First-principles data

We ran PBE on Li5Cu2Al (R-3m) and found that its unit cell volume (hexagonal axes, 24 atoms) is 358.8 Å³. When HfTi3Al8 (Cm) is calculated with PBEsol, the unit cell volume is 385.6 Å³ and the number of formula units Z is 2. We ran LAK on CsPN2 (Fd-3m) and found that its unit cell volume is 448.7 Å³ and its number of formula units Z is 8. When La2AlZn (Cmmm) is calculated with PBEsol, the unit cell volume (8 atoms) is 205.2 Å³. We ran HSE06 on ZnGeAs2 (Pna21) and found that its unit cell volume (16 atoms) is 364.6 Å³. We ran r2SCAN on Ac6AsS5 (C2/m) and found that its unit cell volume is 701.0 Å³ and its number of atoms in the cell is 24. We ran r2SCAN on Rb2OsTaO6 (Imma) and found that its unit cell volume is 595.6 Å³, its number of atoms in the cell is 40 and its volume per atom is 14.89 Å³. When ErNiIr (Imma) is calculated with r2SCAN, the unit cell volume (Z = 4) is 192.2 Å³ and the volume per atom is 16.02 Å³.